Simulation summary

| Formula | Symmetry | System | Functional | Wire-grid extinction ratio at 193 nm [dB] | Wire-grid transmittance at 193 nm [%] |
|---|---|---|---|---|---|
| La$_{2}$AsCl$_{2}$ | R$\bar{3}$m | gap: HSE06, wavelength: 193, period: 100, width: 30, height: 150 | Meep, on r2SCAN | 36.6 | 27 |
| BaSrSmSbO$_{6}$ | F$\bar{4}$3m | - | Meep, on r2SCAN with the gap of HSE06 | 3.2 | 75 |
| wolframite nickel(II) tungstate | - | - | Meep, on r2SCAN+U with the gap of HSE06 | 33.1 | 27 |
| MnP-type chromium monophosphide | - | gap: HSE06, wavelength: 193, period: 100, width: 30, height: 150 | Meep, on r2SCAN | 26.4 | 36 |
| Ti2AgC | P63/mmc | - | Meep, on r2SCAN | 19.6 | 31 |
| SrGeN$_{2}$ | P2$_{1}$/c | - | Meep, on r2SCAN with the gap of HSE06 | 39.1 | 20 |
| Zr$_{2}$ZnSb$_{3}$ | P$\bar{4}$m2 | - | Meep, on r2SCAN+rVV10 | 16.8 | 32 |
| Sb$_{5}$Se$_{8}$ | F$\bar{4}$3m | - | Meep, on r2SCAN+rVV10 | 11.2 | 27 |